First-principles data

Calculations on RhCuMo$_{2}$ [Pmm2, #25] with DFT (PBEsol) yield a density ρ of 10.76 g/cm3, a mean nearest-neighbour (NN) spacing of 2.660 angstrom, a lattice constant a of 2.676 angstrom, a lattice constant b of 4.343 angstrom, a unit-cell parameter c of 4.760 angstrom and a Cu-site bond length averaged over the 12 nearest neighbours of 2.688 angstrom. Calculations on NSOF$_{7}$ [P1, #1] with rev-vdW-DF2 yield a density ρ of 2.19 g/cm3 and a formation energy with respect to competing phases of 15 meV/atom. With DFT (r2SCAN), we obtain for Bi$_{3}$PbMg$_{5}$Li$_{3}$ [R3m, #160] a density ρ of 5.15 g/cm3, a formation energy with respect to competing phases of 22 meV/atom and an E$_{coh}$ per atom of 2.34 eV per atom. Calculations on amorphous Si62Ba33Sr5 oxynitride with 35% N with r2SCAN+rVV10 (remark: a learned potential made the glass) yield a density ρ of 3.995 g/cm3, a modulus of elasticity of 81.749 GPa, an average cation coordination number of 5.369, an average distance between bonded atoms of 2.299 angstrom and an energy of formation of -2.436 eV per atom. Calculations on Co$_{7}$Ta$_{6}$ [R$\bar{3}$m, #166] with DFT (r2SCAN) yield a density ρ of 14.21 g/cm3 and an E$_{coh}$ per atom of 6.34 eV per atom. Calculations on Si$_{24.3}$Al$_{13}$Zr$_{3.2}$O$_{29.1}$N$_{30.3}$ glass with r2SCAN+rVV10 (remark: a learned potential made the glass) yield a density ρ of 3.195 g/cm3, a modulus of elasticity of 178.266 GPa, an average cation coordination number of 4.238, an average distance between bonded atoms of 1.801 angstrom and an energy of formation of -2.067 eV per atom. Calculations on Ag$_{2}$CaS$_{2}$ [P$\bar{3}$m1, #164] with DFT (r2SCAN) yield a density ρ of 5.13 g/cm3, a formation energy with respect to competing phases of 21 meV/atom and an E$_{coh}$ per atom of 3.78 eV per atom. With DFT (r2SCAN), we obtain for TaLa$_{2}$SrO$_{6}$ [R$\bar{3}$, #148] a density ρ of 6.941 g/cm3, a mean nearest-neighbour (NN) spacing of 2.155 angstrom, a lattice constant a of 6.167 angstrom, a unit-cell parameter c of 14.00 angstrom and a Ta-site bond length averaged over the 6 nearest neighbours of 2.041 angstrom. Calculations on ULu$_{2}$O$_{6}$ [P321, #150] with DFT (r2SCAN) yield a density ρ of 8.94 g/cm3, a formation energy with respect to competing phases of 64 meV/atom and an E$_{coh}$ per atom of 7.09 eV per atom. Calculations on cubic GeTe [Fm-3m] with r2SCAN+rVV10 yield a density ρ of 6.33 g/cm3 and an E$_{coh}$ per atom of 3.30 eV per atom. In experiments on GeTe (Fm-3m), the density is 6.14 g/cm³ (halite). In experiments on GeTe (R3m), the cohesive energy is 589 kJ/mol (heats of formation). Calculations on amorphous Ta66Ge23Ti11 oxide with r2SCAN+rVV10 (remark: a learned potential made the glass) yield a density ρ of 6.545 g/cm3, a modulus of elasticity of 83.513 GPa, an average cation coordination number of 5.319, an average distance between bonded atoms of 1.908 angstrom and an energy of formation of -2.773 eV per atom. Calculations on non-crystalline copper-zirconium-zinc-silicon (31 at.% Cu, 27 at.% Zr, 26 at.% Zn and 16 at.% Si) with DFT (r2SCAN) (remark: a learned potential made the glass; some cells are partly ordered) yield a density ρ of 6.97 g/cm3. With r2SCAN+rVV10, we obtain for Zr$_{25.2}$La$_{7.3}$Ti$_{2.1}$O$_{65.5}$ glass (remark: a learned potential made the glass) a density ρ of 5.53 g/cm3. Calculations on ZrTaC$_{2}$ [P$\bar{6}$, #174] with DFT (r2SCAN) yield a density ρ of 9.099 g/cm3, a mean nearest-neighbour (NN) spacing of 2.162 angstrom, a lattice constant a of 5.523 angstrom, a unit-cell parameter c of 6.139 angstrom and a Zr-site bond length averaged over the 6 nearest neighbours of 2.352 angstrom. With DFT (r2SCAN), we obtain for LaMg4Pd [Pmma] a density ρ of 4.01 g/cm3, a formation energy with respect to competing phases of 14 meV/atom, an E$_{coh}$ per atom of 2.84 eV per atom and an electronic DOS g(E$_{F}$) of 0.70 per eV per atom. With r2SCAN+rVV10, we obtain for Bi$_{25.6}$Ti$_{12}$O$_{62.4}$ glass (remark: a learned potential made the glass) a density ρ of 7.485 g/cm3, a modulus of elasticity of 63.109 GPa, an average cation coordination number of 5.442, an average distance between bonded atoms of 2.192 angstrom and an energy of formation of -2.037 eV per atom. Calculations on Sc$_{2}$Te$_{2}$S [R$\bar{3}$m, #166] with DFT (r2SCAN) yield a density ρ of 4.64 g/cm3, a formation energy with respect to competing phases of 101 meV/atom and an E$_{coh}$ per atom of 4.70 eV per atom. With r2SCAN+U, we obtain for Fe2AlVO6 [R3] a density ρ of 4.86 g/cm3 and a formation energy with respect to competing phases of 30 meV/atom. With r2SCAN+rVV10, we obtain for Si$_{16.7}$Ti$_{8.3}$Zr$_{8.3}$O$_{66.7}$ glass (remark: a learned potential made the glass) a density ρ of 3.31 g/cm3. Calculations on CdTiSnS4Cl2 [P3m1] with r2SCAN+rVV10 yield a density ρ of 3.96 g/cm3, a formation energy with respect to competing phases of 40 meV/atom and an E$_{coh}$ per atom of 3.85 eV per atom. With DFT (r2SCAN), we obtain for Ag2MgGeTe4 [I-4] a density ρ of 5.35 g/cm3, a formation energy with respect to competing phases of 4 meV/atom and an E$_{coh}$ per atom of 2.88 eV per atom. Calculations on amorphous Al36La33Hf31 oxynitride with 26% N with r2SCAN+rVV10 (remark: a learned potential made the glass) yield a density ρ of 6.423 g/cm3, a modulus of elasticity of 114.239 GPa, an average cation coordination number of 5.430, an average distance between bonded atoms of 2.194 angstrom and an energy of formation of -3.002 eV per atom. With r2SCAN+rVV10, we obtain for ordered GaSe$_{0.5}$S$_{0.5}$ [P$\bar{3}$m1, #164] a density ρ of 4.51 g/cm3, a formation energy with respect to competing phases of 11 meV/atom and an E$_{coh}$ per atom of 3.67 eV per atom. With r2SCAN+U, we obtain for YLiF$_{4}$ [I4$_{1}$/a, #88] (no spin) a density ρ of 4.00 g/cm3. When YLiF4 (scheelite, I41/a) is measured, the density is 3.98 g/cm³.